According to r2SCAN+rVV10 with HSE06 band edges, fluorine at the tellurium position in GeSb2Te4 in R3m (site 3a at 0 0 0.44, in the growth that favours it most) (remark: further charges may be stable) has a formation energy (E_F = E_g/2) of 1.28 eV.
At the r2SCAN with HSE06 band edges level, nitrogen at the oxygen position in alpha-SrSiO3 in C2/c (site 8f at 0.11 0.31 0.75, in the growth that favours it most) (remark: further charges may be stable) shows a formation energy (E_F = E_g/2) of 1.43 eV.
At the r2SCAN+rVV10 with HSE06 band edges level, O on Se's site in TeSe5 in C2 (site 4c at 0.11 0.62 0.82, in the growth that favours it most) shows a formation energy (E_F = E_g/2) of 1.30 eV.
According to r2SCAN with HSE06 band edges, Se on B's site in AgBSe2 in I-42d (in the growth that favours it most) (remark: further charges may be stable) has a formation energy (E_F = E_g/2) of 1.23 eV.
At the r2SCAN with HSE06 band edges level, a germanium-on-zinc antisite defect in kesterite ZnAg2GeS4 (in the growth that favours it most) (remark: further charges may be stable) shows a formation energy (E_F = E_g/2) of 0.93 eV.
At the r2SCAN with HSE06 band edges level, interstitial H in SrAl2O4 in P21 (in the growth that favours it most) shows a formation energy (E_F = E_g/2) of 1.00 eV.
According to r2SCAN with HSE06 band edges, Si on Ga's site in CuCdGaS3 in Cm (in the growth that favours it most) has a formation energy (E_F = E_g/2) of 0.56 eV.
According to r2SCAN with HSE06 band edges, hydrogen in an interstitial position in Cu2SrGeSe4 in Ama2 (in the growth that favours it most) has a formation energy (E_F = E_g/2) of 1.88 eV.
According to r2SCAN+rVV10 with HSE06 band edges, zirconium at the yttrium position in AlYBa2Se5 in P-1 (in the growth that favours it most) (remark: further charges may be stable) has a formation energy (E_F = E_g/2) of -0.30 eV.
At the r2SCAN+rVV10 with HSE06 band edges level, iron at the copper position in ordered CuIn0.5Al0.5Te2 in I-4 (site 2c at 0 0.5 0.25, in the growth that favours it most) shows a formation energy (E_F = E_g/2) of 0.73 eV.
According to r2SCAN+rVV10 with HSE06 band edges, the oxygen self-interstitial in BiO4I in Pca21 (in equilibrium with the phases into which the crystal would decompose) has a formation energy (E_F = E_g/2) of 1.56 eV.
At the r2SCAN with HSE06 band edges level, oxygen at the phosphorus position in Au2BaP4 in Fddd (in the growth that favours it most) shows a formation energy (E_F = E_g/2) of 3.04 eV.
At the r2SCAN+rVV10 with HSE06 band edges level, a tellurium-site vacancy in MgGeTe2 in R-3m (in the growth that favours it most) (remark: further charges may be stable) shows a formation energy (E_F = E_g/2) of 1.74 eV.
According to r2SCAN with HSE06 band edges, Cl on O's site in Pr2O2Te in I4/mmm (in the growth that favours it most) has a formation energy (E_F = E_g/2) of 1.24 eV.
At the r2SCAN+rVV10 with HSE06 band edges level, the selenium self-interstitial in BaSb2Se4 in P21/c (in the growth that favours it most) (remark: further charges may be stable) shows a formation energy (E_F = E_g/2) of 0.99 eV.
According to r2SCAN with HSE06 band edges, a sulfur-on-zinc antisite defect in ZnP2S6 in C2/c (in the growth that favours it most) (remark: further charges may be stable) has a formation energy (E_F = E_g/2) of 1.17 eV.